Simulation summary

## BaSrNb4O12 (SBN50) in P2/m
PBEsol results
remark: doubtful: the cell and its end members may not have kept one structure
energy of mixing from BaNb2O6 and SrNb2O6 in the Pbam structure: 3.588 meV/atom